Simulation summary

At the r2SCAN+rVV10 level, monoclinic Zn(H₂PO₄)₂·2H₂O (space group P2₁/c) shows a root-mean-square displacement of Zn along one axis at 0 K of 0.046 angstrom, a root-mean-square displacement of H along one axis at 0 K of 0.130 angstrom, a root-mean-square displacement of P along one axis at 0 K of 0.045 angstrom and a root-mean-square displacement of O along one axis at 0 K of 0.066 angstrom.
According to r2SCAN+rVV10, monoclinic Pb₂PdBr₆ (space group P2₁/c) has a root-mean-square displacement of Pb along one axis at 0 K of 0.044 angstrom, a root-mean-square displacement of Pd along one axis at 0 K of 0.042 angstrom and a root-mean-square displacement of Br along one axis at 0 K of 0.052 angstrom.
At the r2SCAN+rVV10 level, monoclinic Pt₂CrSe₆ (space group C2/m) shows a root-mean-square displacement of Pt along one axis at 0 K of 0.030 angstrom, a root-mean-square displacement of Cr along one axis at 0 K of 0.046 angstrom and a root-mean-square displacement of Se along one axis at 0 K of 0.041 angstrom.
According to r2SCAN+rVV10, monoclinic Ca₆TeSe₅ (space group C2/m) has a root-mean-square displacement of Ca along one axis at 0 K of 0.052 angstrom, a root-mean-square displacement of Te along one axis at 0 K of 0.038 angstrom and a root-mean-square displacement of Se along one axis at 0 K of 0.043 angstrom.
According to r2SCAN+U, monoclinic Sm₂MnTiO₆ (space group P2₁/c) has a root-mean-square displacement of Sm along one axis at 0 K of 0.033 angstrom, a root-mean-square displacement of Mn along one axis at 0 K of 0.041 angstrom, a root-mean-square displacement of Ti along one axis at 0 K of 0.038 angstrom and a root-mean-square displacement of O along one axis at 0 K of 0.056 angstrom.
According to DFT (r2SCAN), monoclinic caesium magnesium phosphate (space group P2₁/c) has a root-mean-square displacement of Cs along one axis at 0 K of 0.050 angstrom, a root-mean-square displacement of Mg along one axis at 0 K of 0.052 angstrom, a root-mean-square displacement of P along one axis at 0 K of 0.045 angstrom and a root-mean-square displacement of O along one axis at 0 K of 0.071 angstrom.
At the DFT (r2SCAN) level, orthorhombic Ba₃Cu₂O₅ (space group Immm) shows a root-mean-square displacement of Ba along one axis at 0 K of 0.035 angstrom, a root-mean-square displacement of Cu along one axis at 0 K of 0.040 angstrom and a root-mean-square displacement of O along one axis at 0 K of 0.062 angstrom.
At the DFT (r2SCAN) level, full-Heusler Ru₂MnSi shows a root-mean-square displacement of Ru along one axis at 0 K of 0.031 angstrom, a root-mean-square displacement of Mn along one axis at 0 K of 0.036 angstrom and a root-mean-square displacement of Si along one axis at 0 K of 0.046 angstrom.